Within r²SCAN, BiNbO4 in P-1 is found to have a volume of the unit cell (24 atoms) of 330.2 Å³ and a volume per atom of 13.76 Å³.
Within PET-OMat-S (machine-learned potential), Mn4InAlC2 (manganese indium aluminum carbide) in P-6m2, #187 is found to have a volume of the unit cell of 94.69 Å³, a number of atoms in the cell of 8 and a volume per atom of 11.84 Å³.
Within r2SCAN+U, LiNd2FeO6 in R-3 is found to have a volume of the unit cell (hexagonal axes) of 327.9 Å³ and a number of atoms in the cell of 30.
Within PBE+D3(BJ), W2SSe3 in C2/m, #12 is found to have a volume of the unit cell of 462.2 Å³ and a number of formula units Z of 4.
Within r2SCAN+rVV10, KMgHF2 in P4/mmm, #123 is found to have a volume of the unit cell of 62.30 Å³, a number of atoms in the cell of 5 and a volume per atom of 12.46 Å³.
Within r²SCAN, Lu5Ga3 intermetallic in P63/mcm, #193 is found to have a volume of the unit cell of 381.3 Å³, a number of formula units Z of 2 and a volume per atom of 23.83 Å³.
Y2Cr2C3 in C2/m was studied in PET-OMat-S (machine-learned potential), where its volume of the unit cell equals 188.0 Å³ and its number of formula units Z equals 2.
Within GGA-PBEsol, rock-salt HoN is found to have a volume of the unit cell of 111.9 Å³ and a number of formula units Z of 4.